| compound | symmetry | method | (e$_{31}$,f²/ε)_max [GPa] |
|---|---|---|---|
| CsLi(NH2)2 | P6222 | r²SCAN | 1.2 |